DFT results

Ca3Ni3Ge (Cmcm) by r²SCAN -> ΔE_f -0.28 eV atom⁻¹
Pb3SnHg2Te6 (P3m1) by GGA-PBEsol -> a 4.456 Å, cell length c 21.51 Å, mass density 8.560 g cm⁻³, average nearest-neighbor distance 3.107 Å
Sr5Ca3Mn7FeO24 (Cm) by r²SCAN+U -> m(Fe) 3.43 μ_B
MnSeO3 (P2_1/c) by r²SCAN+U -> magnetic moment 0.00 Bohr magnetons per atom
ordered CsK0.5Rb0.5PtC2 (Cm) by HSE12+SOC (remark: doubtful) -> orientationally averaged effective hole mass (harmonic average) 0.485 mₑ
GeV4Se4S4 (F-43m) by r²SCAN -> Se 4p-band center vs. E_F (occupied states) -3.34 eV, S 3p orbital occupancy per atom 4.6, S 3p-band center vs. E_F (occupied states) -4.08 eV
Al2NP (R3m) by r²SCAN+D3(BJ) -> average volume per atom 14.8 Å³/atom
CsCdScF6 (Imma) by r²SCAN -> average volume of cesium atoms by Bader partitioning 41.9 Å^3, average volume of cadmium atoms by Bader partitioning 14.5 Å^3, average volume of scandium atoms by Bader partitioning 8.0 Å^3, average volume of fluorine atoms by Bader partitioning 16.9 Å^3